First-principles data

Compound  Space group  Case  Functional  Remark  Result
Mg₂SnSiAs₄  I-4, No. 82  arsenic-site vacancy  DD-RSH-CAM  further charges may be stable  transition level above valence band (+3/+1) 0.08 eV; transition level below conduction band (+3/+1) 1.99 eV; transition level above valence band (+1/0) 0.97 eV; transition level below conduction band (+1/0) 1.10 eV; transition level above valence band (0/-1) 1.24 eV; transition level below conduction band (0/-1) 0.83 eV
h-BN  P63/mmc  C on B's site  r2SCAN  -  transition level above valence band (+1/0) 3.06 eV; transition level above valence band (0/-1) 4.78 eV